Q: What does r2SCAN give for monoclinic Y4C5 (P2/m, no. 10)?
A: The net magnetic moment is 0.00 μB per formula unit.

Task: estimate the r2SCAN+rVV10 result for LiCu3SiS4 (Pnma).
Answer: total magnetic moment per formula unit 0.00 μ_B

Task: estimate the r2SCAN result for MnVCrWO8 (Cmm2) (remark: another spin order may be lower).
Answer: total spin moment per formula unit 8.00 μB

Task: estimate the r2SCAN result for monoclinic PbLaBi3Nb2O11Te (P2_1/m, no. 11).
Answer: total spin moment 0.00 μB/formula unit

Task: estimate the LDA result for tetragonal NiPd5Cd2 (I4/mmm, no. 139) (remark: another spin order may be lower).
Answer: magnetic moment 0.83 μB/formula unit

Task: estimate the PBE result for rhombohedral BiRuAl2O6 (R3, no. 146) (remark: another spin order may be lower).
Answer: magnetic moment 0.95 μB/formula unit

Q: What does r2SCAN give for monoclinic La4BiO4I (C2/m, no. 12)?
A: The total magnetic moment per formula unit is 0.00 μB.

Task: estimate the r2SCAN+rVV10 result for tetragonal GaAlSb2 (I-42d, no. 122).
Answer: net magnetic moment 0.00 μB/formula unit

Task: estimate the r2SCAN result for hexagonal Hf3Ta2Ge3C (P6_3/mcm, no. 193).
Answer: total magnetic moment 0.00 μB per formula unit

Q: What does r2SCAN give for Cr3GaN (P-4m2)?
A: The total spin moment is 0.00 μB/formula unit.

Q: What does PBEsol give for åkermanite-type Sr2CuSi2O7 (remark: other calculations of this phase find no net moment)?
A: The total spin moment is 1.00 μB per formula unit.

Q: What does r2SCAN+U give for Na2ZnO2 (Ibam)?
A: The net moment per formula unit is 0.00 μB.